Simulation summary

formula	symmetry	theory	remark	result
Er2Co2Sn	Cmmm, orthorhombic	r²SCAN	4f moments left out	magnetic moment 0.00 μB per formula unit
RbLuMg3Se5	P6_3mc, hexagonal	r²SCAN+rVV10	-	magnetic moment 0.00 μB/formula unit